When YScZnGa(111) in No. 216 (top layer Y, then Ga) is calculated with r2SCAN, the vacuum work function is 2.48 eV.

When ordered AuBr$_{0.5}$I$_{0.5}$ in No. 101 is calculated with PBEsol+D3(BJ), the frequency of the lowest Γ-point optical mode (negative values denote imaginary frequencies) is 19.78 1/cm.

When LaScPt in P4/nmm is calculated with r2SCAN, the unscreened intraband plasma energy is 4.16 eV, the minimum Drude plasma frequency over polarization directions is 3.49 eV, the lowest plasmon excitation energy is 11.58 eV, the quasi-static Q$_{LSPR}$ (−ε$_1$/ε$_2$) at 633 nm is 0.15, the fraction of incident sunlight absorbed by an opaque specimen is 45 % and the T$_{vis}$ of a 10 nm film is 29 %.

When Zr$_6$ZnSn(100) in No. 200 (top layer a half layer of Zr, then Zr$_2$Sn) is calculated with r2SCAN, the vacuum work function is 3.36 eV.

When a neutral missing Zn atom (VZn) in ilmenite-type zinc metatitanate (Zn-rich growth conditions) is calculated with r2SCAN, the change in total magnetization is 0.0 Bohr magnetons.

When Ti$_2$VRh$_9$ in No. 123 is calculated with r2SCAN, the unscreened intraband plasma energy is 5.62 eV, the minimum Drude plasma frequency over polarization directions is 5.34 eV, the lowest plasmon excitation energy is 9.51 eV, the quasi-static Q$_{LSPR}$ (−ε$_1$/ε$_2$) at 633 nm is 0.01, the fraction of incident sunlight absorbed by an opaque specimen is 31 % and the T$_{vis}$ of a 10 nm film is 7 %.

We ran r2SCAN on Ru$_2$CoPt$_4$Al in No. 123 (fixed Ru$_2$CoPt$_4$Cu cell) and found that its net magnetization is 0.49 μ_B/atom.

We ran PBEsol on Na$_2$Al$_2$SSe$_3$ in No. 5 (fixed Ag$_2$Al$_2$SSe$_3$ cell) and found that its frequency of the lowest Γ-point optical mode (negative values denote imaginary frequencies) is 11.57 1/cm, its average electronic part of the relative permittivity is 4.689 and its orientationally averaged refractive index in the long-wavelength limit is 2.165.

We ran PBEsol on AgIn8Bi2 in C2/m (-1.2% biaxial strain in the (100) plane) (remark: doubtful) and found that its E$_{strain}$ is 0.859 meV per atom.

When C$_{26}$H$_{20}$N$_2$ in No. 5 is calculated with r2SCAN+rVV10 shifted to the HSE06 gap, the refractive index in the long-wavelength limit is 1.95, the high-frequency dielectric constant is 3.80, the RI at 589 nm is 2.11, the long-wavelength Δn is 0.514, the birefringence at a wavelength of 589 nm is 0.716 and the direct absorption onset at α = 1 μm⁻¹ is 2.53 eV.

We ran r2SCAN on ScMg$_5$Au$_6$ in No. 71 and found that its absorption cross section per unit volume of a small sphere in water from 400 to 700 nm is 17 μm²/μm³ and its absorption cross section per unit volume of a small sphere in water from 700 to 1350 nm is 2.2 μm²/μm³.

When KCuSe in No. 63 is calculated with r2SCAN+rVV10, the E above hull is 29 meV per atom, the E$_{coh}$ per atom is 3.37 eV/atom and the crystal density is 3.48 g/cc.

When magnesium tin nitride (MgSnN$_2$) in No. 122 is calculated with r2SCAN, the isochoric specific heat capacity (298 K) is 0.425 J g⁻¹ K⁻¹.

We ran r2SCAN+U on KMnSn$_3$O$_8$ in No. 8 and found that its per-atom electron population of the occupied Sn(5p) states is 0.9, its mean energy of the filled tin 5p states measured from the valence band edge is -6.00 eV, its per-atom electron population of the occupied O(2p) states is 5.1 and its mean energy of the filled oxygen 2p states measured from the valence band edge is -4.47 eV.

When copper(II) pyroarsenate (Cu$_2$As$_2$O$_7$) in No. 15 (double counting: following, bands: r2scan, kelvin: 600) is calculated with r2SCAN+DMFT at 600 K, the magnetic-ion share of the DMFT DOS at the gap edge where that share is smaller (0 if gapless or if a wide band sets the gap) is 49 %.

When Sr$_2$FeF$_6$ in No. 14 (evaluated at temperature T = 300 K) is calculated with r2SCAN+U, the 50% thermal conductivity accumulation frequency is 44 1/cm and the 90% thermal conductivity accumulation frequency is 151 1/cm.

We ran r2SCAN on the (11-20) surface of copper chromium disulfide (CuCrS$_2$) in No. 160 (top layer CuCrS$_2$, then CuCrS$_2$) and found that its Δz of surface Cr (positive away from the slab center) is -0.29 angstrom, its Δz of surface Cu (positive away from the slab center) is -0.57 angstrom and its Δz of surface S (positive away from the slab center) is 0.07 angstrom.

We ran r2SCAN on Ca$_3$Mg$_2$Cu$_2$As$_4$ in No. 164 and found that its hole effective mass m$_h$* harmonically averaged over directions is 0.163 m_0 and its median ħω of optical transitions is 3.665 eV.

We ran r2SCAN+U on Ag8Ru8O27 in P-4m2 and found that its heat of formation is -0.63 eV/atom.

We ran r2SCAN on La$_2$Ni$_9$In in No. 65 and found that its atomic volume is 14.9 Å3/atom.

We ran r2SCAN + spin-orbit coupling on AgNb(PO$_4$)$_2$ in No. 12 and found that its VB spin splitting is 0.00 meV, its k-linear spin-splitting coefficient of the valence band is 0.00 eV Å, its conduction-electron spin splitting is 0.00 meV and its coefficient α of the linear-in-k spin splitting in the conduction band is 0.00 eV Å.

When the In0.625Al0.1875Ga0.1875P/GaP0.3125As0.6875 interface, strained to GaP0.3125As0.6875 (001) is calculated with HSE06 + spin-orbit coupling, the barrier height for electrons going from In0.625Al0.1875Ga0.1875P to GaP0.3125As0.6875 is 0.034 eV, the barrier height for holes going from In0.625Al0.1875Ga0.1875P to GaP0.3125As0.6875 is -0.368 eV, the computed band gap E$_g$ of In$_{0.625}$Al$_{0.1875}$Ga$_{0.1875}$P is 2.050 eV and the computed band gap E$_g$ of GaP0.3125As0.6875 is 1.716 eV.

We ran r2SCAN on Fe$_2$Ni$_2$Ga in No. 166 and found that its V$_{zz}$(Ga) is 0.76 ×10²¹ V/m², its η of the EFG at Ga is 0.01, its Ga quadrupolar coupling magnitude is 3.13 MHz and its highest ν$_{NQR}$(Ga) is 1.56 MHz.

When Sc3Pt4In4 in Immm is calculated with r2SCAN, the N(E$_F$) with SOC is 0.32 per eV per atom.